InCl3 (#12); PBE; unit cell volume: 515.8 Å³; number of formula units Z: 4
Ru5Rh (#12); PBEsol; cell volume V (Z = 4): 320.3 Å³; volume per atom: 13.35 Å³
Cd2HfO4 (#12); HSE06; cell volume V (14 atoms): 197.5 Å³
Fe2Pt3Pd3 (P4mm); EAM (force field); conventional cell volume: 111.1 Å³; number of atoms in the cell: 8
Mg3Co2Cu (#65); AM05; volume of the unit cell: 166.1 Å³; number of formula units Z: 2
Ti2TaV3C4 (#164); r²SCAN; unit-cell volume: 116.3 Å³; number of atoms in the cell: 10
SiSn (#166); GFN1-xTB (tight binding); unit-cell volume (hexagonal axes): 658.3 Å³; number of formula units Z: 12
Cs2MgBr3Cl (#71); PBEsol; cell volume V: 477.4 Å³; number of formula units Z: 2